First-principles data

crystal; symmetry; functional; result
RbKFe2P2; P4mm; r2SCAN+rVV10; "magnitude of the K quadrupole coupling constant 1.48 MHz; frequency of the uppermost K NQR line 0.741 MHz; Fe-site V_zz 3.30 ×10²¹ V/m²; Fe quadrupolar asymmetry parameter η_Q 0.02"
Ca4InGe; #15; r²SCAN; "magnitude of the Ge quadrupole coupling constant 78.7 MHz; frequency of the uppermost Ge NQR line 13.1 MHz"
Ba2ZnHfS5; #36; r2SCAN+rVV10; "magnitude of the Hf quadrupole coupling constant 1391 MHz; frequency of the uppermost Hf NQR line 288 MHz"
BaCuSn2S4; #63; r²SCAN; "magnitude of the Cu quadrupole coupling constant 14.1 MHz; frequency of the uppermost Cu NQR line 7.05 MHz; Sn-site V_zz -2.96 ×10²¹ V/m²; Sn quadrupolar asymmetry parameter η_Q 0.46"
La9InAl2; #123; r²SCAN; "magnitude of the Al quadrupole coupling constant 0.433 MHz; frequency of the uppermost Al NQR line 0.130 MHz"
ZrNi2Ga5; #139; r²SCAN; "magnitude of the Ni quadrupole coupling constant 0.937 MHz; frequency of the uppermost Ni NQR line 0.468 MHz"
ScZr2Cu; Immm; r²SCAN; "magnitude of the Zr quadrupole coupling constant 41.5 MHz; frequency of the uppermost Zr NQR line 12.4 MHz; Cu-site V_zz -0.26 ×10²¹ V/m²; Cu quadrupolar asymmetry parameter η_Q 0.64; magnitude of the Cu quadrupole coupling constant 1.37 MHz; frequency of the uppermost Cu NQR line 0.730 MHz"
Li3Ni2CoO6; #12; r2SCAN+U; "magnitude of the Co quadrupole coupling constant 40.4 MHz; frequency of the uppermost Co NQR line 8.59 MHz"